Compound  Space group  System  Functional  Remark  Result
BaAu2S2  I41/amd  -  r2SCAN+rVV10 shifted to the HSE06 gap  -  calculated absorption edge offset above E_g 0.08 eV; E_onset (direct absorption, α = 10/μm) 3.37 eV; optical absorption coefficient for vertical transitions at a wavelength of 589 nm 0.00 per μm; theoretical maximum power conversion efficiency of a 0.5 μm thick solar cell from direct absorption 10.9 %
cubic indium(III) phosphide  F-43m, No. 216  Si_In–v_In pair  HSE06  Si_In–v_In(+1) can rearrange into a lower defect; the host may rearrange around Si_In–v_In(+1); Si_In–v_In can rearrange into a lower defect; v_In(0) can rearrange into a lower defect; the host may rearrange around v_In(0); v_In can rearrange into a lower defect  pair binding energy (positive means attraction) for (Si_In–v_In)^{•} from Si_In^{•} + v_In^{×} 0.07 eV
ScRhGaAl4  P4/mmm  -  r2SCAN  -  average volume of scandium atoms by Bader partitioning 11.4 Å³; average volume of rhodium atoms by Bader partitioning 36.8 Å³; average volume of gallium atoms by Bader partitioning 23.8 Å³; average volume of aluminum atoms by Bader partitioning 11.3 Å³
rhombohedral Br6 Cd1 Th1  R-3, No. 148  -  r2SCAN+rVV10  -  E_f -1.56 eV atom⁻¹
Hf5Fe4Co  P4/mmm  -  r2SCAN + spin-orbit coupling  -  anisotropy constant K 1.68 MJ/m³; MAE 0.33 meV per magnetic atom
trigonal Ag1 Cu1 Pt1  P3m1, No. 156  -  PBEsol  -  bulk modulus 186 GPa
triclinic In1 Se3  P1, No. 1  free-standing 2D crystal, 2L  r2SCAN+D3(BJ)-ATM  -  cleavage energy 0.27 J/m²
I-4 Cu2ZnSnSe4(100) on Fd-3m Si(110)  -  -  r2SCAN+rVV10  -  work of separation per unit area 1.60 J/m²; shortest distance across the interface 2.28 Å; interface dipole 0.444 eV
AlVO4  P63mc  -  r2SCAN  -  largest purely electronic Pockels coefficient r_el 2.06 pm/V
rhombohedral As1 In1 Te1 Zn1(01-18) slab  R3m, No. 160  top layer InAs, then ZnTe, from the bulk band edges  HSE06  -  surface ionization energy 5.27 eV
tetragonal O6 Rh1 Ru1 Sn1  P42nm, No. 102  -  r2SCAN  -  bulk modulus 241 GPa
triclinic C20H20AsF6O4S8  P-1, No. 2  -  r2SCAN+rVV10  -  dip position in the reflection spectrum 670 nm; reflectance R(λ_dip) 6 %
tetragonal Au1 Br1 Cs1 I2  I4/mmm, No. 139  -  r2SCAN+rVV10  -  magnitude of C_Q(I) 1384 MHz; max. NQR freq. (I) 415 MHz; Br-site V_zz 42.9 ×10²¹ V/m²; EFG asymmetry parameter η at the Br site 0.00; magnitude of C_Q(Br) 321 MHz; max. NQR freq. (Br) 160 MHz
Ag2IF·H2O  P21  -  r2SCAN+rVV10 and r2SCAN  -  band center of the strongest IR absorption 3024 cm-1; highest infrared intensity among the vibrational modes 1542 km/mol; sum of IR intensities 5232 km/mol; highest polar LO phonon frequency 3229 cm-1
BiAuCl6  P-1  -  r2SCAN + spin-orbit coupling  -  hole-band spin splitting 0.00 meV; spin-splitting parameter α of the valence band 0.00 eV Å; spin splitting of the conduction band 0.00 meV; spin-splitting parameter α of the conduction band 0.00 eV Å
trigonal Cs1 F6 Ga1 Pb1  P312, No. 149  -  r2SCAN shifted to the HSE06 gap  -  long-wavelength refractive index 1.50; high-frequency dielectric constant ε_∞ 2.25; n at 589 nm 1.51; birefringence Δn at long wavelengths 0.029; birefringence Δn at 589 nm 0.029; Abbe number 48